Simulation summary

When the Ba2CaTe3 (10-11) surface in P-3m1 (outermost layer half a plane of Ca, subsurface Te, from the bulk band edges) is calculated with HSE06 hybrid DFT, the surface ionization energy is 4.57 eV.